Computed values

With DFT-PBE, we obtain for ZrSnO₄ (I4₁/a) (remark: doubtful) a volume of the unit cell (24 atoms) of 281.7 Å³.

Calculations on orthorhombic ZnGeN₂ with DFT-PBEsol yield a volume of the unit cell of 181.0 Å³ and a number of atoms in the cell of 16.

With DFT-r2SCAN, we obtain for BaSrCdTeO₆ (Cm) a unit cell volume (Z = 2) of 285.1 Å³ and a volume per atom of 14.26 Å³.

Calculations on B2 ZrRu (Pm3̄m) with rev-vdW-DF2 yield a conventional cell volume of 34.38 Å³ and a number of formula units Z of 1.

With DFT-PBE, we obtain for AgTaO3 (R-3c) a conventional cell volume (hexagonal axes) of 368.0 Å³ and a number of formula units Z of 6.

Calculations on Hf₂ZrTiO₈ (P2) with PET-MAD-S 1.6 (machine-learned potential) yield a volume of the unit cell of 161.4 Å³ and a number of formula units Z of 1.

Calculations on Cd₂GeSiAs₄ (I4̄) with DFT-r2SCAN yield a volume of the unit cell of 393.6 Å³ and a number of atoms in the cell of 16.

Calculations on tetragonal Zn₃P₂ with PET-OMat (a learned potential that was trained on PBE), at its own relaxed structure and not DFT's yield a volume of the conventional unit cell of 753.6 Å³ and a number of atoms in the cell of 40.

With DFT-r2SCAN, we obtain for Li₂ZnSiS₄ (I4̄) a unit-cell volume of 311.1 Å³, a number of atoms in the cell of 16 and a volume per atom of 19.44 Å³.

Calculations on Sb2SeTe2 (P-1) with HSE06+D3 yield a unit cell volume (Z = 3) of 458.0 Å³ and a volume per atom of 30.53 Å³.

With DFT-PBE, we obtain for Lu2HfO4S (R-3m) a unit cell volume (hexagonal axes, 24 atoms) of 332.9 Å³.

Calculations on InAl₂Sb₃ (P3m1) with DFT-PBE yield a cell volume of 193.3 Å³, a number of atoms in the cell of 6 and a volume per atom of 32.21 Å³.